CaMgTe2 in R-3m by r²SCAN => shear modulus 27 GPa, Young's modulus 68 GPa
NdN (100) on Ba$_2$CaWO$_6$ (001) by r2SCAN+rVV10 => work of separation 1.24 J/m², shortest distance across 1.99 Å, interface dipole -0.78 eV
hexagonal ordered Ti$_2$Sn$_{0.5}$Si$_{0.5}$C in P-6m2, no. 187 by r²SCAN (remark: metallic, and in good metals electrons carry most of the heat) => electronic thermal conductivity by Wiedemann Franz at 300 K 35 W/(m K), bulk over shear modulus 1.41, longitudinal sound speed 7.55 km/s, transverse sound speed 4.55 km/s, mean sound speed 5.04 km/s, Debye temperature 624 K, minimum lattice thermal conductivity 1.6 W/(m K)
triclinic Ta$_4$CoRh$_5$ in P-1, no. 2 by r²SCAN => magnetic moment 0.0 μB per atom
rhombohedral RaSrSTe in R3m, no. 160 by HSE06 => bulk modulus 37 GPa
Si$_2$N$_2$O (100) on SrGa$_4$O$_7$ (100) by r2SCAN+rVV10 => shortest distance across 1.65 Å
ZrPtAl in P-62c by r²SCAN => density of states within about 0.4 eV of the Fermi level 0.429 states/eV per atom
cubic TiCo$_7$ in Fm-3m, no. 225 by r²SCAN => density 8.44 g/cm³, cohesive energy 4.77 eV/atom, states at Fermi level 0.49 per eV per atom
monoclinic (H$_3$O)HSO$_4$ in P2$_1$/c, no. 14 by r2SCAN+rVV10 => bulk modulus 23 GPa
orthorhombic Bi$_2$GeO$_5$ in Pnma, no. 62 by r²SCAN => electron Frohlich coupling 2.39, electron polaron binding 126 meV, electron polaron mass 1.0 m_e, hole Frohlich coupling 4.23, hole polaron binding 224 meV, mean longitudinal polar phonon 52 meV
Ca$_3$GeO (001) on RuSb$_2$ (110) by r2SCAN+rVV10 => work of separation 1.44 J/m², shortest distance across 2.88 Å, interface dipole -2.18 eV
orthorhombic Y$_2$CuSn$_3$ in Fmmm, no. 69 by r²SCAN => states at Fermi level with spin-orbit coupling 0.32 per eV per atom